formula & space group & functional & CIELAB lightness L* & CIELAB a* & CIELAB b* & chroma in the CIE L*a*b* colour space \\
\hline
Au$_{6}$Ga$_{2}$Al & #12 & DFT-r2SCAN & 89 & 0.00 & 4 & 4 \\
Ag3Zn8 & C2/m & DFT-r2SCAN & 90 & 1 & 1 & 1 \\